rhombohedral Bi2Te3 in No. 166, two-dimensional crystal, 1-layer; SevenNet-0+D3(BJ) (machine-learned potential); cleaving energy 0.4 J/m2
HfPt2S2Se4 in C2/m, sheet, 2 layers; r²SCAN+D3(BJ); cleaving energy 0.4 J/m2